First-principles data

crystal & space group & system & theory & remark & result \\
\hline
K$_2$Se$_5$ & #19 & - & r2SCAN+rVV10 & - & calculated Kane energy parameter of the lowest vertical band-to-band transition 0.00 eV; calculated absorption onset relative to the band gap 0.16 eV \\
Ca$_2$AgPt$_3$ & #166 & - & GGA-PBEsol & without LO-TO splitting & maximum zone-center phonon frequency (no LO-TO splitting) 240 cm⁻¹ \\
FrKTe$_5$ & #8 & - & r2SCAN+rVV10 & - & calculated minimum direct band gap 0.83 eV; calculated electronic band gap E$_g$ with SOC included 0.52 eV; calculated SOC-corrected minimum direct gap 0.79 eV \\
BaZn(CN2)2 & Pbca & (100) surface, ending in Zn over N, from the bulk band edges & HSE & - & surface IP 5.67 eV \\
Hf3TiN2 & Amm2 & - & PET-OMAD-S (machine-learned potential) & - & atomic volume 14.3 Å^3/atom \\
SrCaO$_2$ & #141 & holes & r2SCAN+SOC & - & highest power factor normalised by the relaxation time at 300 K 44 ×10¹⁰ W/(m K² s); highest power factor normalised by the relaxation time at 600 K 99 ×10¹⁰ W/(m K² s); highest power factor normalised by the relaxation time at 900 K 130 ×10¹⁰ W/(m K² s) \\
Dy$_6$Ni$_2$Ga & #71 & - & r²SCAN & - & second-order elastic constant C$_{44}$ 28.5 GPa; second-order elastic constant C$_{55}$ 21.9 GPa; second-order elastic constant C$_{66}$ 24.0 GPa \\
Ta3Te2Se4 & P-6m2 & - & r2SCAN+rVV10 & - & μ_0M_s 0.12 T; spin polarization of the density of states at the Fermi level -28 % \\